Simulation summary

When Rb2WS4 (rubidium tetrathiotungstate) (Pnma, No. 62) (T/K = 300) is calculated with r2SCAN+rVV10, the κph is 0.42 W/(m K), the monoisotopic lattice thermal conductivity is 0.42 W/(m K), the polycrystalline lattice thermal conductivity (100 nm grain size) is 0.38 W/(m K), the lattice thermal diffusivity αL is 0.33 mm²/s, the volumetric specific heat at constant volume is 1.27 MJ/(m³ K) and the heat-capacity-weighted anharmonic linewidth-to-frequency ratio in percent is 6.5. When Na2SnO3 (sodium metastannate) (C2/c, No. 15) (T/K = 300) is calculated with DFT (r2SCAN), the κL,a is 6.5 W/(m K), the phonon thermal conductivity along b is 6.9 W/(m K) and the phonon thermal conductivity parallel to c is 3.8 W/(m K). As measured, BaF2 (Fm-3m) has a thermal conductivity of 11.7 W/(m K). When cubic barium fluoride (Fm-3m, No. 225) (T/K = 300) is calculated with DFT (r2SCAN), the κph is 8.0 W/(m K), the monoisotopic lattice thermal conductivity is 8.0 W/(m K), the polycrystalline lattice thermal conductivity (100 nm grain size) is 4.7 W/(m K), the lattice thermal diffusivity αL is 4.1 mm²/s, the volumetric specific heat at constant volume is 1.95 MJ/(m³ K) and the heat-capacity-weighted anharmonic linewidth-to-frequency ratio in percent is 2.6. We ran DFT (r2SCAN) on Ag3Sn2Ge3P6 (I-43m, No. 217) (T/K = 600) and found that its κph is 0.62 W/(m K), its monoisotopic lattice thermal conductivity is 0.64 W/(m K), its polycrystalline lattice thermal conductivity (100 nm grain size) is 0.56 W/(m K), its lattice thermal diffusivity αL is 0.32 mm²/s, its volumetric specific heat at constant volume is 1.93 MJ/(m³ K) and its heat-capacity-weighted anharmonic linewidth-to-frequency ratio in percent is 6.5.